Simulation summary

[r2SCAN+U] PuN3O6 (R3m, no. 160): cell volume per atom = 12.6 Å^3/atom
[r2SCAN+rVV10] SnEuP (P4/nmm, no. 129): Eu 5d projected DOS at the Fermi level (states/eV per Eu atom) = 0.15, Eu 4f projected DOS at the Fermi level (states/eV per Eu atom) = 1.08, Sn 5s projected DOS at the Fermi level (states/eV per Sn atom) = 0.047, Sn 5p projected DOS at the Fermi level (states/eV per Sn atom) = 0.25, P 3p projected DOS at the Fermi level (states/eV per P atom) = 0.19
[r2SCAN] Ag3PtHf2 (P4mm, no. 99): formation enthalpy = -0.36 eV/atom
[r2SCAN] AlMn8Zr3 (P3m1, no. 156): maximum local moment m_max = 3.24 Bohr magnetons, magnetic polarization J = 0.00 T, magnitude of the spin polarisation of the Fermi-level density of states = 0.00 %, min(E_non-FM) − EFM = -185 meV per magnetic atom
[r2SCAN] ScCoSb (F-43m): unscreened Drude plasma frequency ħω_p = 3.01 eV, lowest plasmon frequency = 15.56 eV, αs (opaque sample) = 58 %, visible transmittance T_vis at a film thickness of 10 nm = 35 %, mean interband ε″ (800–2500 nm) = 13
[PBEsol] SnMg2GeAs4 (I-4, no. 82): formation enthalpy = -0.25 eV/atom
[r2SCAN+rVV10] SiTe2 (P2_1/c, no. 14), temperature: 300 K: median group velocity vg of the heat carriers in the most thermally resistive direction = 0.87 km s⁻¹, τ_median of heat carriers along the axis of smallest κ = 17 ps
[r2SCAN] Cr3B2 (P4/mbm, no. 127): theoretical band-gap energy = 0.00 eV; vs measured: Cr3B2 (phase not stated): band gap 0 eV (metallic, no gap)
[r2SCAN+rVV10] amorphous Si56Y36Al8 oxide (remark: a learned potential made the glass): material density = 3.511 g/cm^3, Young's modulus (Y) = 87.037 GPa, average cation CN = 4.917, average nearest-neighbor bond length = 1.969 Å, energy of formation ΔEf = -3.309 eV/atom
[r2SCAN+SOC] CuAg2SbS4 (I-42m, no. 121), conduction-band electrons (remark: The undoped crystal's own electrons and holes change the coefficient by 10 μV/K or more up to 10¹⁸ per cm³ at 300 K, up to 10¹⁹ at 600 K and up to 10²⁰ at 900 K, and the second set's often at heavier doping and lower temperature too. Those values hang on the gap, and on giving electrons and holes the same relaxation time. r2SCAN usually makes a gap too narrow. HSE06 gives these bands a gap of 0.68 eV): peak thermoelectric power factor per relaxation time at 600 K for a thermopower magnitude of 100 μV/K or more = 14 ×10¹⁰ W/(m K² s)
[r2SCAN] RuSc6Te2 (P-62m, no. 189): 3d orbital population per Sc atom (occupied states) = 1.9, band center ε_3d − EF of occupied Sc states = -1.63 eV, 4d orbital population per Ru atom (occupied states) = 7.5, band center ε_4d − EF of occupied Ru states = -2.48 eV, 5s orbital population per Te atom (occupied states) = 1.7, band center ε_5s − EF of occupied Te states = -12.82 eV
[PBEsol+DMFT] VIn2Cl5Br (I4mm, no. 107): largest long-lived d-shell local moment in the paramagnetic state = 1.804 Bohr magnetons, highest instantaneous on-site magnetic moment of the d electrons = 2.291 Bohr magnetons, quasiparticle mass renormalisation = 3.610